compound, space group, system, functional, hole conductivity effective mass (HSE06 bands) [mₑ]
CdZnTe2, I-42d, -, "a thermal average over PBEsol's bands (fitted to HSE06's, with spin-orbit coupling)", 0.527
MgBeSn2P4, I-4, -, "a thermal average over PBEsol's bands (fitted to HSE06's, with spin-orbit coupling)", 0.561
CuAlTeSe, Cc, -, "a thermal average over PBEsol's bands (fitted to HSE06's, with spin-orbit coupling)", 0.603
TmAgGeTe3, P3m1, carriers: holes, a thermal average over PBEsol's bands (fitted to HSE06's), 0.340